tetragonal InAl2P3 [I-4m2], at a pressure of 6 GPa / HSE06 / calculated band gap Eg: 2.14 eV